Calculated properties

Within r2SCAN, KTl2InF6 [P21/c] is found to have a unit cell volume (20 atoms) of 374.2 Å³. Within PBEsol, Cs4Pb4BrCl11 [Pm] is found to have a volume of the unit cell of 654.0 Å³ and a number of formula units Z of 1. Within r2SCAN, rock-salt scandium monoantimonide [Fm-3m] is found to have a volume of the conventional unit cell (Z = 4) of 203.5 Å³. Within r2SCAN, O5Sn2W [C2/m] is found to have a unit-cell volume of 535.0 Å³ and a number of atoms in the cell of 32. Al7Co2Fe5 [P4/mmm] was studied in r2SCAN, where its volume of the unit cell equals 171.1 Å³ and its number of formula units Z equals 1. Within HSEsol, Au4Ag4GaSn [C2] is found to have a cell volume V (Z = 2) of 345.4 Å³. Within SevenNet-0 (machine-learned potential), CCo2Sc [P6222] is found to have a unit cell volume (Z = 3) of 138.1 Å³. Within PET-OMat-S (machine-learned potential), Cr4VN5 [R-3m] is found to have a conventional cell volume (hexagonal axes) of 263.6 Å³ and a number of formula units Z of 3. Within SevenNet-l3i5 (machine-learned potential), NiPtRh10 [I4/mmm] is found to have a cell volume of 339.2 Å³ and a number of formula units Z of 2. Within r2SCAN, CuRu2W [P4/mmm] is found to have a unit cell volume of 55.03 Å³ and a number of atoms in the cell of 4. Within r2SCAN, CuKS [Cmcm] is found to have a volume of the unit cell of 257.7 Å³ and a number of formula units Z of 4. In3Pd8Sn [P-6m2] was studied in CHGNet 0.3.0 (machine-learned potential), where its unit cell volume (12 atoms) equals 204.9 Å³. Within r2SCAN+SOC, AlIn5Sb6 [P3m1] is found to have a volume of the unit cell (12 atoms) of 410.3 Å³. S2SeTi2 [P-1] was studied in r2SCAN+rVV10, where its volume of the conventional unit cell equals 1088 Å³ and its number of formula units Z equals 12. Within PBEsol, CoCuPtTi [Pmmm] is found to have a unit cell volume of 50.78 Å³, a number of formula units Z of 1 and a volume per atom of 12.69 Å³. Within r2SCAN, V4MoGe3 [I4/mcm] is found to have a unit cell volume of 448.1 Å³ and a number of formula units Z of 4. AlIrSr [P4/nmm] was studied in r2SCAN, where its volume of the conventional unit cell equals 135.7 Å³ and its number of formula units Z equals 2. MoSi2V [P2/m] was studied in TM, where its unit cell volume (Z = 1) equals 53.64 Å³. Al3Hf2Pt3Zr [Amm2] was studied in PET-MAD-S 1.6 (machine-learned potential) (remark: doubtful: it relaxed to a cell whose proportions differ from the given one's by over 8%), where its unit cell volume equals 315.7 Å³ and its number of formula units Z equals 2. Within PBEsol, AgLaNaY [P4mm] is found to have a cell volume (Z = 1) of 114.2 Å³. ZrVSn [I4/mmm] was studied in HSE06, where its volume of the unit cell (Z = 4) equals 231.8 Å³. Co2GeLa2 [R-3m] was studied in PBEsol, where its conventional cell volume (hexagonal axes) equals 355.3 Å³, its number of formula units Z equals 3 and its volume per atom equals 23.69 Å³. Within EAM (force field), PtCoPd [I4mm] is found to have a volume of the unit cell (6 atoms) of 81.44 Å³ and a volume per atom of 13.57 Å³. W3NiP2 [P21/m] was studied in r2SCAN, where its unit cell volume (Z = 2) equals 160.4 Å³. CuV5 [Cmmm] was studied in HISS, where its volume of the unit cell (Z = 2) equals 153.7 Å³. Rb3TaS4 [I-43m] was studied in HSE06, where its unit cell volume equals 536.8 Å³, its number of formula units Z equals 2 and its volume per atom equals 33.55 Å³. Within r2SCAN+rVV10, VOF2·H2O [Pc] is found to have a volume of the conventional unit cell of 134.4 Å³ and a number of atoms in the cell of 14. Within PBEsol, Hf3Rh [Pm-3n] is found to have a volume of the conventional unit cell of 149.8 Å³, a number of formula units Z of 2 and a volume per atom of 18.72 Å³. AuNa3Se2 [R-3c] was studied in r2SCAN+rVV10, where its unit cell volume (hexagonal axes, Z = 6) equals 907.9 Å³. Ag2Se3Ti [Cmc21] was studied in PBEsol, where its cell volume V (Z = 4) equals 563.8 Å³ and its volume per atom equals 23.49 Å³. Ni5Ti [F-43m] was studied in SOGGA, where its unit cell volume (Z = 4) equals 269.4 Å³. Within RPBE, Cd2SeTe [R3m] is found to have a unit-cell volume (hexagonal axes, 12 atoms) of 408.9 Å³ and a volume per atom of 34.07 Å³.